DFT results

With PBEsol, we obtain for γ-Mg2SiO4 a unit cell volume of 526.9 Å³ and a number of formula units Z of 8.
With r²SCAN, we obtain for Ag8Cd15PdAl8O32 (C2) a unit cell volume of 1820 Å³ and a number of atoms in the cell of 128.
With HSE06, we obtain for Ca6ScCr(BO3)6 (R-3) a unit cell volume (hexagonal axes, 96 atoms) of 1055 Å³.
Calculations on rock-salt TbN with AM05 yield a unit cell volume (Z = 4) of 116.8 Å³ and a volume per atom of 14.60 Å³.